DFT results

Crystal & Space group & Method & Remark & Result \\
\hline
orthorhombic Er-Co-Zn compound ErCoZn & Imma, #74 & PBEsol & - & cell volume (12 atoms) 188.7 Å³ \\
monoclinic sodium actinium plutonium selenide (Na$_3$Ac$_2$PuSe$_6$) & C2/m, #12 & r2SCAN+rVV10 & - & cell volume 691.9 Å³; number of atoms in the cell 24 \\
orthorhombic cesium lutetium scandium fluoride (CsLuScF$_7$) & Amm2, #38 & PBEsol & - & cell volume (Z = 2) 314.2 Å³ \\
monoclinic hafnium titanium germanide (HfTiGe$_4$) & C2/m, #12 & PET-OMat-S (machine-learned potential) & - & cell volume 207.3 Å³; number of formula units Z 2; volume per atom 17.28 Å³ \\
Bi3AsS3 & P21/m & r2SCAN & - & cell volume (14 atoms) 393.8 Å³ \\
monoclinic beryllium magnesium cadmium selenide (Be$_3$Mg$_2$CdSe$_6$) & C2, #5 & TM & - & cell volume (24 atoms) 513.8 Å³ \\
rhombohedral barium hafnium chloride (BaHfCl$_6$) & R$\bar{3}$, #148 & r2SCAN+rVV10 & - & cell volume (hexagonal axes) 704.9 Å³; number of atoms in the cell 24 \\
C54 NbSi$_2$ & Fddd, #70 & PBEsol & - & cell volume (Z = 8) 346.3 Å³ \\
trigonal Sc$_3$CO$_2$ & P$\bar{3}$m1, #164 & r2SCAN & - & cell volume (6 atoms) 70.26 Å³; volume per atom 11.71 Å³ \\
orthorhombic Ce-Ni compound CeNi & Cmcm, #63 & OFR2 & - & cell volume (8 atoms) 155.3 Å³ \\
monoclinic GeO$_2$ & P2$_1$, #4 & r2SCAN & - & cell volume (Z = 4) 195.2 Å³ \\
cubic barium bismuth scandium oxide (Ba$_2$BiScO$_6$) & Fm$\bar{3}$m, #225 & r2SCAN & - & cell volume 589.6 Å³; number of atoms in the cell 40 \\
hexagonal tantalum chromium phosphide (TaCrP) & P$\bar{6}$2m, #189 & r2SCAN & - & cell volume 120.7 Å³; number of formula units Z 3 \\
rhombohedral Mg$_2$HfGeO$_6$ & R3, #146 & PBEsol & - & cell volume (hexagonal axes, Z = 3) 315.4 Å³; volume per atom 10.51 Å³ \\
cubic lithium iron chloride (Li$_6$FeCl$_8$) & Fm$\bar{3}$m, #225 & r2SCAN+U & - & cell volume (60 atoms) 1079 Å³; volume per atom 17.99 Å³ \\
orthorhombic Ti-Pd-Au-Ga compound Ti$_2$PdAuGa$_4$ & Amm2, #38 & r2SCAN & - & cell volume 258.0 Å³; number of formula units Z 2; volume per atom 16.13 Å³ \\
monoclinic Sn$_4$S$_2$SeTe & C2/m, #12 & optPBE-vdW & - & cell volume (16 atoms) 450.0 Å³ \\
CdBi2S4 & R-3m & PBEsol+D3(BJ) & - & cell volume (hexagonal axes, Z = 3) 477.1 Å³ \\
trigonal Zr-Ti-Pt compound Zr$_2$TiPt$_9$ & P$\bar{3}$m1, #164 & EAM (force field) & - & cell volume 200.9 Å³; number of formula units Z 1 \\
monoclinic Li$_2$SnGeS$_4$ & Cm, #8 & SevenNet-0 (machine-learned potential) & doubtful: it relaxed to a cell whose proportions differ from the given one's by over 8% & cell volume 355.0 Å³; number of formula units Z 2 \\
MgSc3Se & Cmcm & PBEsol & - & cell volume 457.9 Å³; number of formula units Z 4; volume per atom 22.89 Å³ \\
monoclinic silver bismuth iodide (AgBiI$_4$) & P2/m, #10 & HSE06 & - & cell volume 256.5 Å³; number of formula units Z 1; volume per atom 42.75 Å³ \\
tetragonal SrPbMgMoO$_6$ & I$\bar{4}$, #82 & PBE & - & cell volume (20 atoms) 260.5 Å³ \\
trigonal InGaAsSb & P3m1, #156 & PBEsol & - & cell volume 113.4 Å³; number of formula units Z 1 \\